{"formula": "MnFe2Ti3(PO4)6", "sg": "P1, triclinic", "xc": "r2SCAN+U", "n(Mn 3d) per atom summed over filled states": 5.2, "occupied Mn 3d band center relative to the valence band maximum [eV]": -1.76, "n(Fe 3d) per atom summed over filled states": 6.1, "occupied Fe 3d band center relative to the valence band maximum [eV]": -4.21, "n(Ti 3d) per atom summed over filled states": 1.9, "occupied Ti 3d band center relative to the valence band maximum [eV]": -5.95}
{"formula": "Zr2(PO4)3", "sg": "R-3c", "xc": "r2SCAN", "n(Zr 4d) per atom summed over filled states": 1.7, "centre of gravity of the occupied Zr 4d states with respect to the Fermi energy [eV]": -3.85, "n(P 3p) per atom summed over filled states": 1.0, "centre of gravity of the occupied P 3p states with respect to the Fermi energy [eV]": -4.93, "n(O 2p) per atom summed over filled states": 4.9, "centre of gravity of the occupied O 2p states with respect to the Fermi energy [eV]": -2.65}
{"formula": "RbAgZn2Cl6 (rubidium silver zinc chloride)", "sg": "C2/c, monoclinic", "xc": "r2SCAN+rVV10", "n(Cl 3p) per atom summed over filled states": 5.7, "occupied Cl 3p band center relative to the valence band maximum [eV]": -2.30}
{"formula": "intermetallic LaYSc2", "sg": "Amm2, orthorhombic", "xc": "r2SCAN", "n(Sc 3d) per atom summed over filled states": 1.7, "centre of gravity of the occupied Sc 3d states with respect to the Fermi energy [eV]": -0.74}
{"formula": "Co5Ga3Ge2", "sg": "Cmcm", "xc": "r2SCAN", "n(Co 3d) per atom summed over filled states": 7.9, "centre of gravity of the occupied Co 3d states with respect to the Fermi energy [eV]": -2.07, "n(Ga 4s) per atom summed over filled states": 1.1, "centre of gravity of the occupied Ga 4s states with respect to the Fermi energy [eV]": -7.07, "n(Ga 4p) per atom summed over filled states": 2.3, "centre of gravity of the occupied Ga 4p states with respect to the Fermi energy [eV]": -4.16}
{"formula": "BaMnRhO6 (barium manganese rhodium oxide)", "sg": "P312, trigonal", "xc": "r2SCAN", "n(Ba 5p) per atom summed over filled states": 5.9, "occupied Ba 5p band center relative to the valence band maximum [eV]": -10.75, "n(Mn 3d) per atom summed over filled states": 4.8, "occupied Mn 3d band center relative to the valence band maximum [eV]": -3.44, "n(Rh 4d) per atom summed over filled states": 6.5, "occupied Rh 4d band center relative to the valence band maximum [eV]": -4.70}
{"formula": "intermetallic Ba8PdGa2", "sg": "C2/m, monoclinic", "xc": "r2SCAN+rVV10", "n(Ba 5p) per atom summed over filled states": 6.0, "centre of gravity of the occupied Ba 5p states with respect to the Fermi energy [eV]": -14.44, "n(Pd 4d) per atom summed over filled states": 9.7, "centre of gravity of the occupied Pd 4d states with respect to the Fermi energy [eV]": -3.20, "n(Ga 4s) per atom summed over filled states": 1.8, "centre of gravity of the occupied Ga 4s states with respect to the Fermi energy [eV]": -5.57}
{"formula": "intermetallic Sc4Au2In5", "sg": "P2/m, monoclinic", "xc": "r2SCAN", "n(Sc 3d) per atom summed over filled states": 1.9, "centre of gravity of the occupied Sc 3d states with respect to the Fermi energy [eV]": -1.97, "n(Au 5d) per atom summed over filled states": 9.5, "centre of gravity of the occupied Au 5d states with respect to the Fermi energy [eV]": -5.52, "n(In 5s) per atom summed over filled states": 1.2, "centre of gravity of the occupied In 5s states with respect to the Fermi energy [eV]": -5.68}
{"formula": "LiTl2CmCl6", "sg": "P-1, triclinic", "xc": "r2SCAN+rVV10", "n(Cl 3p) per atom summed over filled states": 5.5, "occupied Cl 3p band center relative to the valence band maximum [eV]": -1.59}
{"formula": "intermetallic La3Cu2In7", "sg": "R-3m, rhombohedral", "xc": "r2SCAN", "n(In 5s) per atom summed over filled states": 1.1, "centre of gravity of the occupied In 5s states with respect to the Fermi energy [eV]": -5.76, "n(In 5p) per atom summed over filled states": 2.2, "centre of gravity of the occupied In 5p states with respect to the Fermi energy [eV]": -2.90}
{"formula": "YMgInTe3 (yttrium magnesium indium telluride)", "sg": "Cmcm, orthorhombic", "xc": "r2SCAN+rVV10", "n(Y 4d) per atom summed over filled states": 1.9, "n(In 5s) per atom summed over filled states": 1.9, "occupied In 5s band center relative to the valence band maximum [eV]": -3.42, "n(In 5p) per atom summed over filled states": 1.1, "n(Te 5s) per atom summed over filled states": 1.8, "occupied Te 5s band center relative to the valence band maximum [eV]": -10.73}
{"formula": "RbLiRe2O8 (rubidium lithium rhenium oxide)", "sg": "C2/m, monoclinic", "xc": "r2SCAN", "n(Rb 4p) per atom summed over filled states": 6.0, "occupied Rb 4p band center relative to the valence band maximum [eV]": -7.65, "n(Re 5d) per atom summed over filled states": 3.9, "occupied Re 5d band center relative to the valence band maximum [eV]": -3.91, "n(O 2p) per atom summed over filled states": 4.7, "occupied O 2p band center relative to the valence band maximum [eV]": -1.71}
{"formula": "K3PbPu3Se8", "sg": "R-3m", "xc": "r2SCAN+rVV10", "n(K 3p) per atom summed over filled states": 6.0, "centre of gravity of the occupied K 3p states with respect to the Fermi energy [eV]": -13.91, "n(Pb 6s) per atom summed over filled states": 1.9, "centre of gravity of the occupied Pb 6s states with respect to the Fermi energy [eV]": -6.70, "n(Pb 6p) per atom summed over filled states": 1.6, "n(Pu 6d) per atom summed over filled states": 2.2}
{"formula": "intermetallic TiNi9Ga2", "sg": "P4/mmm, tetragonal", "xc": "r2SCAN", "n(Ti 3d) per atom summed over filled states": 3.0, "centre of gravity of the occupied Ti 3d states with respect to the Fermi energy [eV]": -2.75, "n(Ni 3d) per atom summed over filled states": 8.8, "centre of gravity of the occupied Ni 3d states with respect to the Fermi energy [eV]": -2.04, "n(Ga 4s) per atom summed over filled states": 1.3, "centre of gravity of the occupied Ga 4s states with respect to the Fermi energy [eV]": -7.45}
{"formula": "intermetallic In3Ga", "sg": "Cmcm, orthorhombic", "xc": "r2SCAN", "n(In 5s) per atom summed over filled states": 1.3, "centre of gravity of the occupied In 5s states with respect to the Fermi energy [eV]": -4.50, "n(In 5p) per atom summed over filled states": 1.7, "centre of gravity of the occupied In 5p states with respect to the Fermi energy [eV]": -3.76, "n(Ga 4s) per atom summed over filled states": 1.3, "centre of gravity of the occupied Ga 4s states with respect to the Fermi energy [eV]": -5.43}
{"formula": "RaSr2(PO4)2", "sg": "R-3m, rhombohedral", "xc": "r2SCAN", "n(P 3p) per atom summed over filled states": 1.0, "occupied P 3p band center relative to the valence band maximum [eV]": -4.69, "n(O 2p) per atom summed over filled states": 5.2, "occupied O 2p band center relative to the valence band maximum [eV]": -2.38}